Calculated properties

Task: estimate the r²SCAN result for palmierite-type Sr$_3$V$_2$O$_8$ (+1.5% uniaxial strain along [1-100], other dimensions held) (remark: doubtful).
Answer: m$_h$* (harmonic average over directions) 2.158 mₑ

Q: What does r²SCAN give for ordered Mg$_{0.5}$Zn$_{0.5}$Se in I-42d?
A: The m$_h$* (harmonic average over directions) is 0.420 mₑ.

Task: estimate the TM result for BeAs$_2$ in C2/c (at 12 GPa).
Answer: m$_h$* (harmonic average over directions) 0.177 mₑ

Q: What does HSEsol give for C$_{10}$H$_2$F$_4$O$_2$S in P-1 (remark: doubtful)?
A: The m$_h$* (harmonic average over directions) is 6.417 mₑ.